First-principles data

According to HSE06, CoPt₂Al₄ (space group R-3m) has a calculated band gap of 0.00 eV.

At the r2SCAN level, Sc₃Ni₈Ir (space group R3m) shows a calculated band gap of 0.00 eV.

At the r2SCAN level, Ag2FeCuP2O8 (space group P-4) shows a calculated band gap of 0.00 eV.

According to r2SCAN, SrLaSn₂ (space group P4/mmm) has a calculated band gap of 0.00 eV.